First-principles data

Q: What does HSEsol give for CdSnTeO$_6$ (space group P312, #149)?
A: The net magnetic moment is 0.00 μB/formula unit.

Q: What does r2SCAN meta-GGA give for MoMn$_2$BiO$_8$ (space group C2/m, #12) (remark: another spin order may be lower)?
A: The net magnetic moment is 7.00 μB/formula unit.

Q: What does WC give for Y$_3$MnB$_7$ (space group Cmcm, #63)?
A: The net magnetic moment is 0.22 μB/formula unit.

Q: What does PBE+U give for Ag$_2$CoCrO$_4$ (space group C2/m, #12) (remark: another spin order may be lower)?
A: The net magnetic moment is 3.00 μB/formula unit.

Q: What does DFT (PBEsol) give for YZrTaN$_4$ (space group Pnma, #62)?
A: The net magnetic moment is 0.00 μB/formula unit.

Q: What does r2SCAN meta-GGA give for Ba$_2$FeTaO$_6$ (space group P4/mmm, #123)?
A: The net magnetic moment is 0.00 μB/formula unit.

Q: What does HSE12s give for Mg$_4$MnPd$_5$ (space group P4/mmm, #123) (remark: not the ground state)?
A: The net magnetic moment is 4.92 μB/formula unit.

Q: What does r2SCAN+rVV10 give for Rh$_3$InSnSe$_2$ (space group R$\bar{3}$m, #166)?
A: The net magnetic moment is 0.00 μB/formula unit.